Calculated properties

Q: What does r2SCAN give for tetragonal CuAlOSe in P4/nmm, #129?
A: The tensile strain at maximum stress is 12 % and the ideal tensile strength in the [001] direction is 13.98 GPa.